Calculated properties

Q: What does r2SCAN+rVV10 give for zinc-blende InP in F-43m?
A: The largest acousto-optic figure of merit for longitudinal sound is 49.28 10⁻¹⁵ s³/kg, the largest Brillouin figure n⁷p²/ρv is 794.6 10⁻⁹ m² s/kg, the change of the mean refractive index with pressure is -21.12 10⁻³ per GPa and the largest stress-optic coefficient is 23.5 per TPa.